Calculated properties

compound & symmetry & observed & method & bulk modulus [GPa] \\
\hline
monoclinic BIT & #9 & - & DFT-r2SCAN & 83 \\
tetragonal ScIrPtIn & #119 & - & DFT-r2SCAN & 178 \\
KBiF6 & P42/mcm & - & DFT-r2SCAN & 21 \\
triclinic AlPO₂S₂ & #1 & - & SevenNet-0 (machine-learned potential) & 22 \\
monoclinic Sr₃Al₂Si₄ & #12 & - & DFT-r2SCAN & 58 \\
tetragonal TaWN & #129 & - & DFT-HSE06 & 352 \\
triclinic Li₂SbS₃ & #2 & - & DFT-r2SCAN & 18 \\
tetragonal Ag₂MnAlSe₄ & #82 & - & r2SCAN+rVV10 & 59 \\
common salt & - & bulk modulus = 24 GPa (rock salt) & HSE06+D3 & 30 \\
tetragonal Mg₂Pt & #140 & - & DFT-r2SCAN & 76 \\
trigonal Fe₂Ga₃ & #164 & - & DFT-r2SCAN & 108 \\
AlB2-type BaGa₂ & - & - & r2SCAN+rVV10 & 43 \\